PBEsol gives β-SrBr2 in Fm-3m a volume of the conventional unit cell of 390.7 Å³ and a number of atoms in the cell of 12.

r2SCAN predicts that BaHf6N9Rb in Imm2, #44 has a volume of the conventional unit cell (Z = 2) of 552.2 Å³.